DFT results

Formula; Space group; Functional; abs(P(E_F)) [%]
Co1 Mo1 S6 Ti1; Pm; r2SCAN+rVV10; 55